Simulation summary

[DFT-r2SCAN] monoclinic BaSnV2O8 (space group C2/m, no. 12): Froehlich coupling parameter of the electron polaron = 7.71, hole polaron coupling constant (Froehlich alpha) = 6.86, average LO phonon energy = 39 meV
[DFT-r2SCAN] monoclinic LiZr5P6 (space group C2/m, no. 12): E_form = -1.4 eV per atom